| Formula | Space group | System | Functional | Remark | Result |
|---|---|---|---|---|---|
| Co3ZnC (cobalt zinc carbide) | Pm-3m | - | r2SCAN meta-GGA | - | K 205 GPa |
| Ba2TeI2 | P-3m1 | - | r²SCAN+rVV10 shifted to the HSE06 gap | - | photon energy hν at the 1 per micron onset of direct absorption 3.63 eV; calculated onset–gap separation (E_onset − E_gap) 0.31 eV; photon energy hν at the 10 per micron onset of direct absorption 3.78 eV; direct absorption coefficient at 589 nm 0.00 per μm; ideal solar conversion efficiency of a 0.5 micron thick PV cell without phonon-assisted absorption 0.7 % |
| CaFe2O4-type BaGd2O4 | - | O 1s core level, reference: IrO2, in space group 136 | r2SCAN meta-GGA | - | VBM-referenced binding energy (BE) 527.37 eV; core-level shift -2.63 eV; initial-state BE shift -3.94 eV; screening contribution to the core-level shift 1.31 eV |
| Ca5ZnO6 (calcium zinc oxide) | C2/m | holes | HSE06 with spin–orbit coupling | - | maximum PF/τ at 300 K 28 ×10¹⁰ W/(m K² s); maximum PF/τ at 600 K 37 ×10¹⁰ W/(m K² s); maximum PF/τ at 900 K 39 ×10¹⁰ W/(m K² s) |
| Fr2ScTe3 (francium scandium telluride) | Cmcm | - | r²SCAN+rVV10 | - | imaginary dielectric function ε_2 (interband only) at 3 eV 3.7; imaginary dielectric function ε_2 (interband only) at 5 eV 4.5 |
| LaPd3Sn2 intermetallic | C2/m | - | r2SCAN meta-GGA | - | tin 5s occupation number per atom 1.4; centroid of the occupied Sn 5s PDOS (E_F = 0) -7.73 eV; tin 5p occupation number per atom 2.7; centroid of the occupied Sn 5p PDOS (E_F = 0) -2.94 eV |
| alpha-SnO | - | substitutional Lu on the Sn site (LuSn), site fraction 1/16 | r2SCAN meta-GGA | doubtful: it includes the strain energy of another functional's geometry | ΔE_sub -3.18 eV |
| Y2Au4Zn3In intermetallic | P-4m2 | - | r2SCAN meta-GGA | - | wavelength of the dip in R(λ) 420 nm; reflectance at the dip minimum 40 % |
| IrBr3Cl | Cc | - | HSE06 hybrid DFT | - | largest unsigned sphere-projected magnetic moment among iridium sites 0.46 μ_B; largest unsigned sphere-projected magnetic moment among bromine sites 0.15 μ_B; largest unsigned sphere-projected magnetic moment among chlorine sites 0.10 μ_B |
| Ta4NiP (tantalum nickel phosphide) | P4/mcc | - | r2SCAN meta-GGA | - | volume 15.4 Å³ per atom |
| I4/mmm In(101) on Pmmn Cu3Sn(100) | - | - | r²SCAN+rVV10 | - | work of interfacial separation 1.42 J/m²; shortest interatomic distance across the interface 2.70 Å; work function of In minus that of Cu3Sn -0.90 eV |
| ScCrRh2 | P4/mmm | - | r2SCAN meta-GGA | - | largest sphere-integrated spin magnetic moment 3.28 μ_B |
| Zr3Ge (zirconium germanide) | I-4 | - | r2SCAN meta-GGA | - | principal component of the electric field gradient at the germanium site 3.73 ×10²¹ V/m²; Ge quadrupolar asymmetry parameter η_Q 0.49; size of the Ge NMR quadrupolar coupling C_Q 17.7 MHz; maximum germanium nuclear quadrupole resonance (NQR) frequency 2.89 MHz |
| C18H15Cl3CoN2 | P-1 | - | r²SCAN+rVV10 | - | mean atoms-in-molecules (AIM) basin volume for N 12.8 Å³; mean atoms-in-molecules (AIM) basin volume for H 5.7 Å³; mean atoms-in-molecules (AIM) basin volume for Co 12.1 Å³; mean atoms-in-molecules (AIM) basin volume for C 10.5 Å³; mean atoms-in-molecules (AIM) basin volume for Cl 32.7 Å³ |
| Ag4WO5 (silver tungsten oxide) | I4/m | - | GAM | - | calculated smallest direct gap 0.535 eV |
| MoPt4 | I4/mmm | - | r2SCAN meta-GGA | - | E_f -0.21 eV/atom |